Computed values

1. IrSiSe (P21/c), at 600 K: r²SCAN median MFP of heat-carrying phonons 77 nm, median group velocity of heat-carrying phonons 2.8 km/s, median τ$_{ph}$ (heat carriers) 26 ps
2. Li$_4$TiOsO$_6$ (C2): r²SCAN separation of the two highest valence bands in the VBM spin channel 0.31 eV
3. LiCl(100) deposited on BaSe(100): r2SCAN+rVV10 separation work 0.337 J m-2, d$_{min}$ (film–substrate) 2.60 angstrom, interfacial dipole 0.805 eV
4. Be$_3$Y on amorphous Al$_2$O$_3$: r²SCAN (remark: a learned potential made the glass) work function of the separated electrode 2.940 eV, unrelaxed W$_{sep}$ 3.063 J m-2
5. Li2PbNiO4 (P4122): r2SCAN+U mass density 6.94 g/cc, E$_{hull}$ (compound itself excluded from the hull) 23 meV/atom
6. monoclinic ZrO2(11-1)/cubic Tl2PtCl6(100): r2SCAN+rVV10 separation work 0.29 J m-2, d$_{min}$ (film–substrate) 2.62 angstrom, interfacial dipole 0.04 eV
7. Ba$_3$Lu$_2$Zn$_5$O$_{11}$ (F$\bar{4}$3m): r²SCAN mean Ba Bader volume 24.2 Å3, mean Lu Bader volume 11.6 Å3, mean Zn Bader volume 10.4 Å3, mean O Bader volume 14.2 Å3
8. Ca$_4$Al$_2$Ge$_2$AsP (Pm), fixed Sr$_4$Al$_2$Ge$_2$AsP cell: r²SCAN median of the energy distribution of optical transitions 2.618 eV